At the DFT-r2SCAN level, SrSnAs2O8 in C2/m, no. 12 shows a mean atomic volume of 14.3 Å³ per atom. At the DFT-r2SCAN level, Hf2FeAs2 in P63/mmc shows a mean atomic volume of 17.1 Å³ per atom. At the DFT-r2SCAN level, Y8CoZn2 in C2/m shows a mean atomic volume of 26.7 Å³ per atom. According to DFT-r2SCAN, Zn9Pd2Sr in I41/amd, no. 141 has a mean atomic volume of 16.2 Å³ per atom. According to r2SCAN+rVV10, C30H22Br8Cd2N4O12 in P-1, no. 2 has a mean atomic volume of 12.1 Å³ per atom. At the PET-OMAD-S (machine-learned potential) level, La12Ag2AuZn6Al3 in C2/m (remark: doubtful: this method may have relaxed the cell to another structure than the given one) shows a mean atomic volume of 25.4 Å³ per atom. At the DFT-PBEsol level, tetragonal Ni2BaP4 shows a mean atomic volume of 17.2 Å³ per atom. At the r2SCAN+U level, Ca3BiMn4O12 in Pm shows a mean atomic volume of 10.8 Å³ per atom. At the WC level, RbLiTeBr6 in P312 shows a mean atomic volume of 36.3 Å³ per atom. According to r2SCAN+U, V3KSi2O9 in P63/mmc, no. 194 has a mean atomic volume of 12.7 Å³ per atom. At the DFT-r2SCAN level, AlCr2TiC2 in P63/mmc, no. 194 shows a mean atomic volume of 11.1 Å³ per atom. According to DFT-PBEsol, CoAgP in F-43m, no. 216 has a mean atomic volume of 14.2 Å³ per atom. According to PET-MAD-S 1.6 (machine-learned potential), BeAg2SnSe4 in I-42m has a mean atomic volume of 24.5 Å³ per atom. According to DFT-r2SCAN, GaPON2 in Cc, no. 9 has a mean atomic volume of 12.6 Å³ per atom. At the DFT-PBEsol level, HfSTe in F-43m, no. 216 shows a mean atomic volume of 26.7 Å³ per atom. At the r2SCAN+U+rVV10 level, Mn2Rb3Br4Cl3 in Immm, no. 71 shows a mean atomic volume of 30.0 Å³ per atom.